Calculated properties

At the DFT-r2SCAN level, Ag₉Zn₂Al (space group P4/mmm) shows a λ_dip (reflectance) of 580 nm and a reflectance at the dip of 75 %. According to DFT-r2SCAN, ordered Ba₀.₅Sr₀.₅F (space group R3̄m) has a λ_dip (reflectance) of 470 nm and a reflectance at the dip of 19 %. At the DFT-r2SCAN level, Ca2Pd4SnSb3 (space group P-4m2) shows a λ_dip (reflectance) of 470 nm and a reflectance at the dip of 25 %. According to DFT-r2SCAN, HfNiCuZn (space group F4̄3m) has a λ_dip (reflectance) of 450 nm and a reflectance at the dip of 31 %. According to DFT-r2SCAN, ScZrB₂₄ (space group R3̄m) has a λ_dip (reflectance) of 670 nm and a reflectance at the dip of 14 %. According to DFT-r2SCAN, La₄C₅ (space group Pbam) has a λ_dip (reflectance) of 420 nm and a reflectance at the dip of 25 %. According to DFT-r2SCAN, YZrPd₄Al₂ (space group P6̄m2) has a λ_dip (reflectance) of 580 nm and a reflectance at the dip of 36 %. At the DFT-r2SCAN level, V₄ZnC₃ (space group P6₃/mmc) shows a λ_dip (reflectance) of 460 nm and a reflectance at the dip of 48 %. According to DFT-r2SCAN, Nb2BeGe (space group P21/m) has a λ_dip (reflectance) of 390 nm and a reflectance at the dip of 46 %. At the DFT-r2SCAN level, copper manganese antimonide (space group F4̄3m) shows a λ_dip (reflectance) of 580 nm and a reflectance at the dip of 47 %. According to r2SCAN+rVV10, KYCu₂Sb₂ (space group P3̄m1) has a λ_dip (reflectance) of 400 nm and a reflectance at the dip of 35 %. At the r2SCAN+rVV10 level, ordered YTe₀.₇₅S₀.₂₅ (space group R3̄m) shows a λ_dip (reflectance) of 480 nm and a reflectance at the dip of 16 %. According to DFT-r2SCAN, GdIn (space group Pmmm) has a λ_dip (reflectance) of 720 nm and a reflectance at the dip of 48 %. At the DFT-r2SCAN level, LaNi2Pt3 (space group P6/mmm) shows a λ_dip (reflectance) of 490 nm and a reflectance at the dip of 56 %. At the DFT-r2SCAN level, Ca2Pd3SnGe4 (space group P-4m2) shows a λ_dip (reflectance) of 470 nm and a reflectance at the dip of 45 %. According to DFT-r2SCAN, Hf₄BN₃ (space group Pm3̄m) has a λ_dip (reflectance) of 680 nm and a reflectance at the dip of 48 %.